DFT results

Crystal	Symmetry	Theory	Root-mean-square band velocity at EF [10⁵ m/s]	ωp,a [eV]	Plasma frequency ωp along b [eV]	c-axis plasma frequency [eV]
hexagonal V3GeC2	No. 194	DFT (r2SCAN)	2.76	3.97	3.97	2.83